Calculated properties

tetragonal InTe in I4/mcm, tetragonal, mobile electrons by r²SCAN + spin-orbit coupling (remark: The undoped crystal's own electrons and holes change the coefficient by 10 μV/K or more up to 10¹⁹ per cm³ at 300 K, up to 10²⁰ at 600 K and up to 10²⁰ at 900 K, and the second set's often at heavier doping and lower temperature too. Those values hang on the overlap, and on giving electrons and holes the same relaxation time. r2SCAN can close a real gap. HSE06 gives these bands a gap of 0.15 eV) → max. power factor/τ (Seebeck magnitude ≥ 100 μV/K, T = 300 K) 8.1 ×10¹⁰ W/(m K² s), max. power factor/τ (Seebeck magnitude ≥ 100 μV/K, T = 600 K) 36 ×10¹⁰ W/(m K² s)